First-principles data

Fe₃ZnCa₄Si₈O₂₄ [#3] was studied in r2SCAN+U, where its convex hull distance ΔE_hull equals 3 meV atom⁻¹ and its crystal density equals 3.69 g/cm³.

Cu₂Y₂Li [#127] was studied in r2SCAN+rVV10, where its atomic volume equals 21.1 Å³/atom.

Au₃RhIr₂Fe₆ [#12] was studied in PET-OMat-S (machine-learned potential), where its formation energy per atom equals 0.07 eV/atom.

Within r2SCAN with HSE06 band edges, interstitial H in SrLuCuS3 [Cmcm] is found to have a ZPL energy for hole capture by the -1 charge state of 1.42 eV, a structural relaxation energy after a defect of charge -1 captures a hole of 0.58 eV, a mean phonon energy ħω for hole capture at q = -1 of 67 meV, a lower bound on the HR factor for hole capture at charge -1 of 8.7, a classical energy barrier for hole capture by multiphonon emission at charge -1 of 0.31 eV and an emission peak energy for radiative hole capture in charge state -1 of 0.84 eV.